Calculated properties

Al<sub>18</sub>ScN<sub>17</sub> in P3m1 | r2SCAN meta-GGA | least plasma energy over polarisations 0.00 eV | ratio of the second-greatest to the greatest of the three principal plasma energies 1 | share of sunlight that a flat surface absorbs 72 % | transmittance of daylight through a film 200 nm thick 10 % | plasmonic quality −ε1/ε2 at 555 nm 0.00 | reflectance at 555 nm 14 %